{"compound": "rhombohedral Al4C3", "system": "neutral C vacancy defect (Vac_{C}), Wyckoff position 6c at (0, 0, 0.22), C-rich limit", "method": "r²SCAN", "formation enthalpy [eV]": 3.30}
{"compound": "Ra2CuPoO6", "space_group": "Fm-3m", "system": "neutral Po-on-Cu antisite, 40-atom cell, from the pure elements", "method": "HSE06", "remark": "doubtful: it includes the strain energy of another functional's geometry", "formation enthalpy [eV]": -4.11}
{"compound": "pyrochlore Cd2Ir2O7", "system": "neutral O vacancy defect (Vac_{O}), at the O-rich extreme", "method": "PBEsol", "formation enthalpy [eV]": 1.60}
{"compound": "monoclinic ordered In0.5Ga0.5P0.5As0.5", "space_group": "No. 3", "system": "neutral P vacancy defect (Vac_{P}) (site 1 of 2), supercell size: 24 atoms, reference: pure elements", "method": "r2SCAN+D4", "formation enthalpy [eV]": 2.78}
{"compound": "monoclinic Mo3Nb2S7Se3", "space_group": "No. 8", "system": "neutral S on the Mo site (S_{Mo}) (next to 4 S and 2 Se), supercell size: 45 atoms, reference: pure elements", "method": "HSE06+D3(BJ)", "remark": "doubtful: it includes the strain energy of another functional's geometry", "formation enthalpy [eV]": 5.47}
{"compound": "CoTeBr", "space_group": "Pmmn", "system": "neutral Br-on-Te antisite, 24-atom cell, from the pure elements", "method": "r2SCAN+rVV10", "remark": "doubtful", "formation enthalpy [eV]": -0.35}
{"compound": "Ga2AlP3", "space_group": "Pm", "system": "neutral Al vacancy (site 2 of 2), 24-atom cell, from the pure elements", "method": "LDA", "remark": "doubtful: it includes the strain energy of another functional's geometry", "formation enthalpy [eV]": 4.80}
{"compound": "rhombohedral C2O6RbTl", "space_group": "No. 148", "system": "neutral Rb vacancy defect (Vac_{Rb}), supercell size: 40 atoms, reference: pure elements", "method": "PET-OMat-S (machine-learned potential)", "formation enthalpy [eV]": 4.39}
{"compound": "hexagonal TiNbGe (titanium niobium germanide)", "space_group": "No. 189", "system": "neutral Ge vacancy defect (Vac_{Ge}) (9-fold site), supercell size: 27 atoms, reference: pure elements", "method": "MACE-MPA-0 (machine-learned potential)", "formation enthalpy [eV]": 3.71}
{"compound": "rhombohedral IrO3 (iridium oxide)", "space_group": "No. 167", "system": "neutral O vacancy defect (Vac_{O}), in the oxygen-rich limit, using a cell of 32 atoms", "method": "r²SCAN", "formation enthalpy [eV]": 2.24}
{"compound": "monoclinic NbO2 (niobium oxide)", "space_group": "No. 14", "system": "neutral O vacancy defect (Vac_{O}), Wyckoff 4e, x = 0.12, y = 0.73, z = 0.4, oxygen-rich growth conditions", "method": "r²SCAN", "formation enthalpy [eV]": 6.20}
{"compound": "Mg3In2SnO8", "space_group": "Cm", "system": "neutral O vacancy (site 6 of 8), 28-atom cell, from the pure elements", "method": "LDA", "remark": "doubtful: it includes the strain energy of another functional's geometry", "formation enthalpy [eV]": 4.05}
{"compound": "Ge7Si", "space_group": "Pm", "system": "neutral Ge vacancy (site 1 of 14), 32-atom cell, Si-rich", "method": "PET-OMat-S (machine-learned potential)", "formation enthalpy [eV]": 2.91}
{"compound": "In4GaAlN6", "space_group": "P3", "system": "neutral O interstitial, 36-atom cell, from the pure elements", "method": "PBEsol", "formation enthalpy [eV]": 0.35}
{"compound": "cubic Ag9In4 intermetallic", "space_group": "No. 215", "system": "neutral Ag vacancy defect (Vac_{Ag}) (site 5 of 6), in the silver-rich limit, using a cell of 52 atoms", "method": "PET-OMat-S (machine-learned potential)", "formation enthalpy [eV]": 0.40}
{"compound": "orthorhombic Ag3AuTe8Ti2Tl4", "space_group": "No. 16", "system": "neutral Ag vacancy defect (Vac_{Ag}), at the Ag-rich extreme", "method": "r2SCAN+rVV10", "formation enthalpy [eV]": 0.54}
{"compound": "La2ScMgO", "space_group": "P4/mmm", "system": "neutral O vacancy, O-rich", "method": "r²SCAN", "formation enthalpy [eV]": 7.15}
{"compound": "I2NbSe2", "system": "neutral Se vacancy defect (Vac_{Se}) (site 1 of 2) in a sheet, supercell size: 30 atoms, reference: pure elements", "method": "HSE06", "remark": "doubtful: it includes the strain energy of another functional's geometry", "formation enthalpy [eV]": 0.57}
{"compound": "pyrochlore Bi2Ir2O7", "system": "neutral Bi vacancy defect (Vac_{Bi}), at the Bi-rich extreme", "method": "r²SCAN", "formation enthalpy [eV]": 1.74}
{"compound": "Ti3InS6", "space_group": "P-3m1", "system": "neutral Ti vacancy (site 2 of 2), 30-atom cell, from the pure elements", "method": "r2SCAN+rVV10", "formation enthalpy [eV]": 3.62}
{"compound": "rhombohedral Bi", "system": "neutral vacancy (Vac_{Bi}), at the Bi-rich extreme", "measured": "Bi (rhombohedral, R-3m): vacancy formation energy = 0.35 eV", "method": "r2SCAN+rVV10", "formation enthalpy [eV]": 1.54}
{"compound": "orthorhombic TaRuPtPd intermetallic", "space_group": "No. 47", "system": "neutral O in an interstitial position (O_{i}), supercell size: 32 atoms, reference: pure elements", "method": "r²SCAN", "formation enthalpy [eV]": 0.24}
{"compound": "RbLi2F3", "space_group": "I4/mmm", "system": "neutral Li vacancy, 30-atom cell, from the pure elements", "method": "PBEsol", "formation enthalpy [eV]": 6.25}
{"compound": "VAl2Cl8", "space_group": "C2/c", "system": "neutral Al vacancy, 44-atom cell, from the pure elements", "method": "LDA", "remark": "doubtful: it includes the strain energy of another functional's geometry", "formation enthalpy [eV]": 2.72}